{"formula": "ZrV(BO3)2", "sg": "R-3, no. 148", "xc": "hybrid HSE06, Reuss's bound at 300 K", "HSE06-calculated bulk modulus in the Reuss approximation at T = 300 K [GPa]": 142.6}